DFT results

Task: estimate the r2SCAN result for Ca2BiSbO6 [R-3].
Answer: strong-absorption onset (α = 10 μm⁻¹) 3.525 eV, optical reflectivity at a wavelength of 589 nm 14.57 %, real refractive index (589 nm) 2.235, k (589 nm) 0.000, real refractive index (193 nm) 1.918 and k (193 nm) 0.985